Within r2SCAN meta-GGA, Mg8B5N10I (Imma) is found to have a nearest neighbours (B–N) of 1.33 Å, a nearest neighbours (Mg–N) of 2.04 Å and a nearest neighbours (Mg–I) of 2.88 Å. Er3Ga2 (I4/mcm) was studied in r2SCAN meta-GGA, where its energy above hull equals 0.0 meV/atom and its density equals 8.87 g/cm³. KNaS (Pnma) was studied in r2SCAN meta-GGA, where its energy above hull equals 0.0 meV/atom, its cohesive energy equals 2.92 eV/atom and its density equals 2.09 g/cm³. Within HSEsol, W6InSn (Pm-3) is found to have a calculated band gap of 0.00 eV.